Calculated properties

compound, symmetry, case, method, remark, result
C6H12N2PdS4, "P-1, #2", -, rVV10, -, calculated Eg 1.9 eV
Ga3In2P4Sb, "R3m, #160", -1.6% (0001) biaxial strain, r2SCAN+D3(BJ)-ATM, -, atomic volume 23 Å3/atom
RuLaSiN, "P4/nmm, #129", -, r2SCAN, -, C11 217 GPa; C12 101 GPa; C13 137 GPa; C33 276 GPa; C44 78.0 GPa; C66 75.4 GPa
KAgHfS3, P21/m, -, r2SCAN, -, heat of formation -1.4 eV/atom
GaLiFr2F6, "P-3m1, #164", -, r2SCAN, -, atomic volume 18 Å3/atom
SnPt2Rh8, "C2/m, #12", -, r2SCAN, -, density of states at the Fermi level 1.26 per eV per atom
Mg2PdAu6, C2/m, "Pb substituting for Mg, 1 in 8", r2SCAN, -, unit-cell parameter a 12.52 Å; b 3.992 Å; lattice parameter c 6.592 Å; average bond length at the dopant site (12 nearest neighbors) 2.983 Å; per-atom volume change ΔV/V0 1.787 %
Ga4Zn4Sc3, "Immm, #71", -, r2SCAN, -, Ga 4p orbital occupancy per atom 2.9; centre of gravity of the occupied Ga 4p states with respect to the Fermi energy -3.19 eV
amorphous Hf62Nb23Sc10Zr5 oxide, -, -, r2SCAN+rVV10, a learned potential made the glass; this method failed its lab check; its conductivities tend to be low, Allen–Feldman κ at 100 K 0.395 W/(m·K); Allen–Feldman κ at 150 K 0.556 W/(m·K); Allen–Feldman κ at 200 K 0.679 W/(m·K); Allen–Feldman κ at 250 K 0.770 W/(m·K); Allen–Feldman κ at 400 K 0.920 W/(m·K); Allen–Feldman κ at 500 K 0.967 W/(m·K)
Sr3WO6, P21/c, -, r2SCAN, -, electronic part of the relative permittivity (εel) 3.91; ε_ionic 16.6; refr. index 1.98; optical birefringence 0.027; reflectance in the transparent region below the gap 0.108; electronic polarizability 17.4 Å³ per formula unit
NbFeTe3, "P2_1/m, #11", -, r2SCAN+rVV10, -, Fe RMS displacement per axis at 298 K 0.101 Å; Nb RMS displacement per axis at 298 K 0.089 Å; Te RMS displacement per axis at 298 K 0.097 Å
HfAgTlSe3, "P2_1/m, #11", -, r2SCAN+rVV10, -, energy above the hull (EAH) 0.0 meV/atom; cohesive energy of the solid 4.33 eV/atom; density 8.06 g/cm^3; spin-orbit-corrected formation energy per atom -0.912 eV/atom
InMg2AgSe4, "I-42m, #121", magnesium-site lithium, r2SCAN+rVV10 with HSE06 band edges, further charges may be stable, N_unpaired (q = 0) 1; N_unpaired (q = -1) 0.00
CrSr2BaO5, "I4/mcm, #140", for T = 300 K, r2SCAN+U, -, median free path of the heat carriers 7.0 nm; median vg (heat carriers) 2.5 km s⁻¹; τ_median of heat-conducting phonons 2.7 ps
Bi2In2Te5, P-3m1, -, r2SCAN, -, "Ep,mid/Ep,max of the three principal plasma energies 1; solar-weighted absorptance of a planar surface 39 %; T_vis (daylight, 10 nm thick film) 14 %; −ε′/ε″ (633 nm) 0.00; reflectance R at λ = 633 nm 59 %; reflectance contrast between polarisations at 633 nm 0 points"
ZnNi3Mg2, "R-3m, #166", -, r2SCAN, -, "plasma frequency 4.46 eV; vF,rms 3.74 ×10⁵ m/s; figure of merit ρ0λ 10.0 ×10⁻¹⁶ Ω m²; smallest principal plasma frequency 3.91 eV; largest principal plasma frequency 5.41 eV; ρ × λ (best axis) 7.32 ×10⁻¹⁶ Ω m²"
Ni9Sr2Ge, "Cmmm, #65", -, r2SCAN, -, density of states at the Fermi level 0.73 per eV per atom
C18H12AuS12, "P-1, #2", -, r2SCAN+rVV10, -, C44 9.5 GPa; C55 18.7 GPa; C66 5.3 GPa; C14 2.9 GPa; C15 -6.9 GPa; C16 -2.4 GPa
(101)-oriented CuNiBaAs2 surface, "I-4m2, #119", "terminated by a half-occupied layer of Ba over Ni and, on the other side, terminated by a half-occupied layer of Ba over Cu", r2SCAN, -, averaged surface energy E_surf 0.75 J/m²; average tensile surface stress (τ11 + τ22)/2 0.8 N/m
Sn4AuK3, "Pmmn, #59", "temperature: 300, mass of: K, mass: 85.5", "Boltzmann equation in r2SCAN+rVV10, with K's mass set to 85.5", -, "share of κ_lat due to interband phonon tunnelling at 300 K (r2SCAN, Boltzmann equation, mass substitution on one element) 15.04 %; r2SCAN BTE 4ph share of heat-carrying phonon scattering at T = 300 K with mass substitution on one element 17.5 %; phonon MFP at 50% κL accumulation at 300 K from the r2SCAN BTE with the atomic mass of one element modified 12.6 nm; lattice thermal conductivity along the a axis at 300 K from the Boltzmann transport equation in r2SCAN with the atomic mass of one element changed 0.37 W/(m·K); r2SCAN lattice thermal conductivity κ_lat in the b direction at 300 K from the Boltzmann transport equation with one element's mass altered 0.34 W/(m·K); κph ∥ c (300 K, phonon BTE, DFT-r2SCAN, modified mass for one element) 0.78 W/(m·K)"
MgO, -, pair made of magnesium-site boron and magnesium-site gallium, PBE0, B_Mg–Ga_Mg(-2) has rearranged away from the named sites, Eb for B(Mg) (q = -1) + Ga(Mg) (q = -1) -> (B(Mg)-Ga(Mg)) (q = -2) (positive if bound) 1.48 eV
Au2MgF8, "I-4, #82", -, HSE06, -, calculated minimum vertical gap between the valence and conduction bands 4.41 eV; calculated Eg^SOC 4.29 eV; calculated minimum direct band gap with spin-orbit coupling 4.32 eV
InSc4N5, "P3m1, #156", -, r2SCAN, -, heat of formation -1.7 eV/atom
B2 RuTi, -, CB electrons, r2SCAN + SOC, "The undoped crystal's own electrons and holes change the coefficient by 10 μV/K or more up to 10²¹ per cm³ at 300 K, up to 10²¹ at 600 K and up to 10²¹ at 900 K, and the second set's often at heavier doping and lower temperature too. Those values, of which some even have their sign reversed, hang on the overlap, and on giving electrons and holes the same relaxation time. HSE06 gives these bands no gap", 900 K Seebeck coefficient when doped to 1e+18 carriers per cubic centimeter 10 uV/K; 900 K Seebeck coefficient when doped to 1e+19 carriers per cubic centimeter 10 uV/K; 900 K Seebeck coefficient when doped to 1e+20 carriers per cubic centimeter 10 uV/K; 900 K Seebeck coefficient when doped to 1e+21 carriers per cubic centimeter 9 uV/K
NaCaIr2O6, Pmmn, (001) surface, r2SCAN, -, workfunction 2.4 eV
WCaON2, "P3_2, #145", -, HSE06 with spin-orbit coupling, -, HSE06+SOC band gap 2.09 eV; spin splitting at the top of the valence band with the HSE06 hybrid functional 0.000 meV; linear spin-splitting coefficient at the valence band maximum (HSE06) 0.06 eV Å; Rashba contribution to the spin texture at the valence band edge (HSE06) 3 %; fraction of the valence-band-edge spin texture along a single axis (HSE06) 50 %; overall weight of one spin axis in the VB-edge spin texture with the HSE06 hybrid functional 50 %
Hf3Se4, C2/m, -, r2SCAN, -, N_5d(EF) of Hf in states/(eV·Hf atom) 0.83; N_4p(EF) of Se in states/(eV·Se atom) 0.10
TaZr3Se8, "P-3m1, #164", -, r2SCAN+D4, -, sliding energy barrier 2.14 meV/Å^2; interlayer sliding barrier (at the harder gap if there are two) 2.14 meV/Å^2
CuTb3SiSe7, "P6_3, #173", copper-on-terbium antisite, r2SCAN with HSE06 band edges, 4f levels left out, transition level ε(−1/−2) measured from the VBM 1.05 eV; transition level ε(−1/−2) measured down from the CBM 1.31 eV
Im-3m Cr(111) on R-3m RbHoO2(0001), -, -, r2SCAN+rVV10, this method failed a lab check: work of separation, interface separation energy 0.32 J/m²
Ge8Se7S, "P-1, #2", "selenium-site vacancy, 2i site at (0.39, 0.41, 0.65), under the growth conditions most favorable for the defect", r2SCAN+rVV10 with HSE06 band edges, further charges may be stable, formation energy in the +2 charge state with the Fermi level at the valence band maximum 1.08 eV; formation energy in the +1 charge state with the Fermi level at the valence band maximum 1.58 eV; formation energy in the 0 charge state with the Fermi level at the valence band maximum 1.88 eV
TiO(001)/ZnGeN2(010) contact, -, -, r2SCAN+rVV10 with HSE06 band edges, this method failed a lab check: a barrier's change between two metals on one substrate, n-type SBH 0.73 eV; p-type SBH 2.54 eV